Fe2CoNi4 (space group No. 44) was studied in MACE-MPA-0 (machine-learned potential), where its unit cell volume equals 156.9 Å³, its number of formula units Z equals 2 and its volume per atom equals 11.21 Å³.
SrIn2GeN4 (space group No. 121) was studied in r2SCAN+rVV10, where its unit cell volume equals 232.2 Å³, its number of atoms in the cell equals 16 and its volume per atom equals 14.51 Å³.
Within PBEsol, Mg5S2SeTe2 (space group No. 160) is found to have a unit cell volume (hexagonal axes) of 818.0 Å³, a number of atoms in the cell of 30 and a volume per atom of 27.27 Å³.
Within r2SCAN, MgMnHg2 (space group No. 225) is found to have a unit cell volume (Z = 4) of 307.5 Å³.